First-principles data

r2SCAN meta-GGA predicts that CuMnIn4S8 [R3m] has a constant-volume heat capacity at 50 K of 91 J/(mol K), a constant-volume heat capacity at 100 K of 199 J/(mol K), a constant-volume heat capacity at 200 K of 294 J/(mol K), a constant-volume heat capacity at 298 K of 322 J/(mol K), a constant-volume heat capacity at 600 K of 342 J/(mol K) and a constant-volume heat capacity at 1000 K of 347 J/(mol K).
r²SCAN+rVV10 gives GaPSe4 [I-4] a constant-volume heat capacity at 50 K of 52.8 J/(mol K), a constant-volume heat capacity at 100 K of 91.8 J/(mol K), a constant-volume heat capacity at 200 K of 125.4 J/(mol K), a constant-volume heat capacity at 298 K of 136.8 J/(mol K), a constant-volume heat capacity at 600 K of 146.4 J/(mol K) and a constant-volume heat capacity at 1000 K of 148.2 J/(mol K).
r²SCAN+rVV10 gives C2H3BF4LiN [P21/c] a constant-volume heat capacity at 50 K of 52 J/(mol K), a constant-volume heat capacity at 100 K of 89 J/(mol K), a constant-volume heat capacity at 200 K of 136 J/(mol K), a constant-volume heat capacity at 298 K of 167 J/(mol K), a constant-volume heat capacity at 600 K of 223 J/(mol K) and a constant-volume heat capacity at 1000 K of 256 J/(mol K).
r²SCAN+rVV10 gives (H3O)CdCl3 [Pnma] a constant-volume heat capacity at 50 K of 48.0 J/(mol K), a constant-volume heat capacity at 100 K of 87.2 J/(mol K), a constant-volume heat capacity at 200 K of 122.4 J/(mol K), a constant-volume heat capacity at 298 K of 136.0 J/(mol K), a constant-volume heat capacity at 600 K of 156.0 J/(mol K) and a constant-volume heat capacity at 1000 K of 172.0 J/(mol K).